According to r²SCAN+U, PuRbBr3 (Pnma, #62) has an other spins edge below the valence band top of 3.98 eV and an other spins edge above the conduction band bottom of 0.26 eV.

At the DFT (r2SCAN) level, YbRhF6 (Fm-3m) shows an other spins edge below the valence band top of 0.04 eV and an other spins edge above the conduction band bottom of 2.22 eV.

According to r²SCAN+U+rVV10, Fe2Cs2Br7 (Cm, #8) has an other spins edge below the valence band top of 0.37 eV and an other spins edge above the conduction band bottom of 2.66 eV.

According to r²SCAN+rVV10, UCe3Rb4S8 (R-3m, #166) has an other spins edge below the valence band top of 2.57 eV and an other spins edge above the conduction band bottom of 0.26 eV.

According to r²SCAN+U, NpSr2Cs2O6 (C2/m, #12) has an other spins edge below the valence band top of 0.14 eV and an other spins edge above the conduction band bottom of 0.15 eV.

According to r²SCAN+U, BaV3B4O12 (P1, #1) has an other spins edge below the valence band top of 1.48 eV and an other spins edge above the conduction band bottom of 1.21 eV.

At the r²SCAN+U level, VLuF6 (C2/m, #12) shows an other spins edge below the valence band top of 2.67 eV and an other spins edge above the conduction band bottom of 1.24 eV.

At the r²SCAN+rVV10 level, USr2Rb3S6 (C2/m, #12) shows an other spins edge below the valence band top of 0.62 eV and an other spins edge above the conduction band bottom of 0.44 eV.

According to r²SCAN+rVV10, U3NaK3S8 (R-3m, #166) has an other spins edge below the valence band top of 1.41 eV and an other spins edge above the conduction band bottom of 0.92 eV.

According to r²SCAN+U, PuScKBr6 (P-31c, #163) has an other spins edge below the valence band top of 3.75 eV and an other spins edge above the conduction band bottom of 0.29 eV.

At the r²SCAN+U level, CaY2VO6 (P1) shows an other spins edge below the valence band top of 1.48 eV and an other spins edge above the conduction band bottom of 0.71 eV.

At the DFT (r2SCAN) level, Cr5GaS8 (Cm, #8) shows an other spins edge below the valence band top of 0.04 eV and an other spins edge above the conduction band bottom of 0.01 eV.